Simulation summary

MgRh6Zn (C2/m) | r²SCAN | interband ε_2 at 0.5 eV 117 | interband ε_2 at 0.75 eV 85 | interband ε_2 at 1 eV 65 | interband ε_2 at 1.25 eV 55 | interband ε_2 at 1.5 eV 47 | interband ε_2 at 2 eV 36